Simulation summary

Compound	Space group	System	Functional	Remark	Result
Nb$_2$Te$_3$	C2/m, monoclinic	-	r2SCAN+rVV10	-	resistivity times mean free path along worst axis 75.5 ×10⁻¹⁶ Ω m²
K2Sn2S5	C2/c	(11-1) surface	r2SCAN+rVV10	-	surface energy 0.3 J/m²
Al$_{15}$PdZn$_8$O$_{32}$	C2/m, monoclinic	-	r2SCANh	-	computed band gap 1.9 eV
AgYSe$_2$	P3m1, trigonal	-	r2SCAN	-	net magnetic moment 0.0 μB per atom
aluminum niobate	P2$_1$/c, monoclinic	-	r2SCAN	-	hole mass (harmonic mean over directions) 2.947 m_e
Si$_2$N$_2$O glass	-	H$_\text{O}$ center, mean over sites, Fermi level at the valence band's top, against H2 molecules and O2 molecules	HSE06	this method failed its lab check in oxides; a learned potential made the glass	formation energy (charge +1) 3.38 eV; formation energy (charge 0) 6.01 eV; formation energy (charge -1) 8.27 eV
TiO$_2$ glass	-	As$_\text{Ti}$ center, mean over sites	HSE06	this method missed its lab check; a learned potential made the glass	vertical level above valence band (charge 0 to +1) 1.84 eV; vertical level below conduction band (charge 0 to +1) 2.39 eV; vertical level above valence band (charge 0 to -1) 3.82 eV; vertical level below conduction band (charge 0 to -1) 0.42 eV; vertical level above valence band (charge -1 to 0) 0.90 eV; vertical level below conduction band (charge -1 to 0) 3.35 eV
SnFeRb$_2$Cl$_6$	Immm, orthorhombic	-	r2SCAN+U+rVV10	-	energy above hull 43 meV/atom; density 3.26 g/cm³; formation energy with spin-orbit coupling -1.606 eV/atom
SnAs$_4$Se$_7$	P$\bar{3}$m1, trigonal	-	r2SCAN+rVV10	-	energy above hull 66 meV/atom; cohesive energy 3.02 eV/atom; density 5.70 g/cm³; formation energy with spin-orbit coupling -0.137 eV/atom
Ni$_2$YLaB$_2$N$_2$	P4mm, tetragonal	-	r2SCAN	-	plasma frequency 4.43 eV; rms Fermi velocity 4.68 ×10⁵ m/s; resistivity times mean free path 12.4 ×10⁻¹⁶ Ω m²; lowest plasma frequency 4.38 eV; highest plasma frequency 4.46 eV; resistivity times mean free path along best axis 12.2 ×10⁻¹⁶ Ω m²
Ge$_2$TeSe	R3m, rhombohedral	wavelength: 670, thickness: 2500, diameter: 30, bias: 5, gap: HSE06, bands: semilocal	a photodiode's simulation (drift-diffusion, with HSE06's gap and AMSET on r2SCAN's bands)	-	photodiode bandwidth 6.67 GHz; quantum efficiency at 670 nm 100 %; bandwidth-efficiency product 6.67 GHz; saturation current density 1864.8 A/cm²
bismuth tungstate	Pca2$_1$, orthorhombic	-	r2SCAN	-	refractive indices for light polarised (along a) 2.394; refractive indices for light polarised (along b) 2.401; refractive indices for light polarised (along c) 2.355
IrRu$_2$Fe	Pnma, orthorhombic	-	r2SCAN	-	resistivity times mean free path along worst axis 17.7 ×10⁻¹⁶ Ω m²
Mg2VO3	P-3m1	start: HSE06	DFT (HSE06)	-	band gap of the HSE06 run from which G0W0 starts 3.14 eV
TiCo4Zn	F-43m	-	r2SCAN with spin–orbit coupling	-	spin magnetisation 0.87 T
rubidium nickel tribromide	P6$_3$/mmc, hexagonal	-	r2SCAN+U+rVV10	-	net magnetic moment 0.0 μB per atom
C$_{11}$H$_{12}$AgBrN$_2$	P$\bar{1}$, triclinic	-	r2SCAN+rVV10 shifted to the HSE06 gap	-	refractive index at long wavelengths 1.84; electronic permittivity 3.37; refractive index at 589 nm 1.89; birefringence at long wavelengths 0.164; birefringence at 589 nm 0.175; Abbe number 22
CuCaSeF	P4/nmm, tetragonal	neutral V$_\text{F}$ center, F-rich	r2SCAN	-	formation energy 6.8 eV
Sc3IrAu2	P4/mmm	-	r2SCAN	-	electrons per atom (filled shells, Sc 3d) 1.8; band centre from the Fermi level (filled shells, Sc 3d) -2.74 eV; electrons per atom (filled shells, Ir 5d) 8.2; band centre from the Fermi level (filled shells, Ir 5d) -3.15 eV; electrons per atom (filled shells, Au 5d) 9.6; band centre from the Fermi level (filled shells, Au 5d) -5.24 eV
MgPd7As2	I4/mmm	-	r2SCAN	-	highest phonon energy 32 meV
potassium zirconate	Pnma, orthorhombic	-	HSE06	-	computed least direct gap 5.29 eV; computed band gap with spin-orbit coupling 5.28 eV
Bi$_4$SnLa$_5$	I4/m, tetragonal	-	r2SCAN+rVV10	-	wavelength (dip in reflectance) 560 nm; reflectance (dip in reflectance) 33 %
Cr$_2$KTe$_4$	Pmmn, orthorhombic	-	r2SCAN+rVV10	-	volume 31 Å³ per atom
NbI2Br2	Immm	-	r2SCAN+rVV10	-	energy above hull 0.0 meV/atom; cohesive energy 3.36 eV/atom; density 5.17 g/cm³; formation energy with spin-orbit coupling -0.827 eV/atom
In2Al4N3P3	P3m1	-	HSE06	-	density of states within about 0.4 eV of the Fermi level 0.029 states/eV per atom
Zn$_6$Sr$_5$Ba	Cmmm, orthorhombic	-	r2SCAN	-	wavelength (dip in reflectance) 690 nm; reflectance (dip in reflectance) 59 %
Ba2RhIrZn6	R-3m	-	r2SCAN	-	density 7.18 g/cm³
Nb3Ru	Fm-3m	-	r2SCAN	-	density of states within about 0.2 eV of the Fermi level 0.559 states/eV per atom; mean Fermi velocity 5.485 10⁵ m/s; shear modulus (Hill average) 88.26 GPa; Young's modulus (Hill average) 233.2 GPa; elastic constant C11 388.6 GPa; elastic constant C12 131.9 GPa
Co$_2$La$_2$Si$_2$C	C2/m, monoclinic	-	r2SCAN	-	elastic constant (C44) 74.0 GPa; elastic constant (C55) 38.9 GPa; elastic constant (C66) 50.5 GPa; elastic constant (C15) -5.8 GPa; elastic constant (C25) 6.8 GPa; elastic constant (C35) -26.1 GPa
orthorhombic BaF2	Pnma	F vacancy, site 4c at 0.47 0.25 0.83	HSE06	-	transition level above valence band (+1/0) 6.86 eV; transition level below conduction band (+1/0) 2.25 eV; transition level above valence band (0/-1) 8.12 eV; transition level below conduction band (0/-1) 1.00 eV
Sr2Hf7O16	R-3	-	r2SCAN	-	nearest neighbours (Hf–O) 2.03 Å; nearest neighbours (Sr–O) 2.56 Å
Rh$_4$Ru	R$\bar{3}$m, rhombohedral	-	r2SCAN	-	formation energy 0.0 eV per atom